Simulation summary

r²SCAN run on orthorhombic CaLa₃GaSi₃ (#25) finished: volume of the conventional unit cell = 208.0 Å³, number of formula units Z = 1
SevenNet-0 (machine-learned potential) run on rhombohedral Co₂NiCu (#160) finished: unit cell volume (hexagonal axes) = 134.4 Å³, number of formula units Z = 3, volume per atom = 11.20 Å³
SCAN run on H-type La2Si2O7 (P-1) finished: volume of the unit cell (Z = 4) = 578.2 Å³
GGA-PBEsol run on orthorhombic HfZr₂N₃ (#71) finished: volume of the conventional unit cell = 139.8 Å³, number of atoms in the cell = 12